| compound | symmetry | functional | remark | result |
|---|---|---|---|---|
| LaInO₃ | R-3 | DFT-HSE06 | - | cell volume (hexagonal axes, Z = 6) 449.4 Å³ |
| Hf3Si3As8 | C2 | DFT-r2SCAN | - | cell volume 624.1 Å³; number of formula units Z 2; volume per atom 22.29 Å³ |
| Ca3Zn3Cd | Imm2 | DFT-PBEsol | - | cell volume 342.1 Å³; number of atoms in the cell 14 |
| Na₃H₂At | I4/mmm | r²SCAN+rVV10 | - | cell volume (Z = 2) 247.3 Å³ |
| orthorhombic YFeO₃ | Pnma | DFT-r2SCAN | - | cell volume 224.2 Å³; number of atoms in the cell 20 |
| C₁₈H₁₀Cl₂O₂Te₂ | P2₁/c | r²SCAN+D4 | - | cell volume (Z = 2) 834.3 Å³ |
| K₂Te₂ | P6₃/mmc | DFT-r2SCAN | - | cell volume 336.8 Å³; number of formula units Z 2 |
| BaPdIn3 | I4mm | DFT-r2SCAN | - | cell volume 271.6 Å³; number of atoms in the cell 10 |
| ZrTe | P-6m2 | DFT-PBE | - | cell volume (2 atoms) 49.21 Å³ |
| Ni₂In₃ | P-3m1 | PET-OMAD-S (machine-learned potential) | - | cell volume 86.81 Å³; number of formula units Z 1; volume per atom 17.36 Å³ |
| Zn₂MoO₄(TeO₃) | P2₁ | DFT-r2SCAN | - | cell volume 312.0 Å³; number of atoms in the cell 22; volume per atom 14.18 Å³ |
| Rh2CuAl | P4/mmm | PET-OMAD-S (machine-learned potential) | - | cell volume (4 atoms) 50.98 Å³ |
| Li5V3Te7O30 | P1 | r²SCAN+U | - | cell volume (Z = 1) 557.6 Å³ |
| Co14Ni | P42/mnm | DFT-r2SCAN | - | cell volume (Z = 2) 326.1 Å³ |
| SnHgSeTe | R3m | DFT (LDA) | - | cell volume (hexagonal axes, 12 atoms) 316.4 Å³; volume per atom 26.37 Å³ |
| HfTiZrNi4Sb4 | I-4 | DFT-PBEsol | - | cell volume (Z = 2) 418.9 Å³ |
| BaHo₂PdO₅ | P4/mbm | PET-OMat-S (machine-learned potential) | - | cell volume 252.6 Å³; number of atoms in the cell 18 |
| K₄TiCO₆ | C2 | DFT-r2SCAN | - | cell volume 395.9 Å³; number of atoms in the cell 24 |
| Hg₂STe | P3m1 | Stillinger-Weber (force field) | - | cell volume 116.0 Å³; number of formula units Z 1 |
| Pd₆Cu₂AuZn₃ | Cmmm | MACE-MPA-0 (machine-learned potential) | - | cell volume (24 atoms) 352.2 Å³; volume per atom 14.67 Å³ |
| Hf2PdGa | Fm-3m | DFT-r2SCAN | - | cell volume 292.1 Å³; number of formula units Z 4 |
| Ti₄CO | I4₁md | DFT-r2SCAN | - | cell volume 302.4 Å³; number of formula units Z 4; volume per atom 12.60 Å³ |
| ScFePt₂ | I4/mmm | DFT-r2SCAN | - | cell volume 124.1 Å³; number of formula units Z 2 |
| W2Mg3 | Fmmm | DFT-PBE | - | cell volume (20 atoms) 356.0 Å³ |
| FrKI₂ | R-3m | DFT-PBEsol | - | cell volume (hexagonal axes, Z = 3) 604.8 Å³ |
| BaScHfAsSe₃ | Pnma | DFT-r2SCAN | - | cell volume (28 atoms) 723.5 Å³ |
| PtPdNi2Si2Ge2 | Pm | DFT-r2SCAN | - | cell volume (8 atoms) 113.1 Å³; volume per atom 14.14 Å³ |
| FeMo₂O₄ | I4₁/amd | r²SCAN+U | - | cell volume 341.0 Å³; number of formula units Z 4 |
| YCu₄Ag | F-43m | DFT-r2SCAN | - | cell volume 356.2 Å³; number of formula units Z 4 |
| Ba₇Cu₈PdSi₁₆O₄₈ | P1 | DFT-HSE06 | - | cell volume (80 atoms) 1109 Å³ |
| CuVPCl | Fmm2 | PBE+D3(BJ) | not the ground state | cell volume (Z = 4) 238.7 Å³; volume per atom 14.92 Å³ |
| HgIn | P4/mmm | r²SCAN+rVV10 | - | cell volume 49.16 Å³; number of formula units Z 1; volume per atom 24.58 Å³ |